First-principles data

r²SCAN+rVV10 predicts that rhombohedral RbTbSe2(10-11) on tetragonal AgAlS2(110) has a work per unit area to separate the interface into two free surfaces of 0.526 J m-2, a closest atomic contact across the interface of 2.38 angstrom and an interfacial dipole shift of -2.06 eV.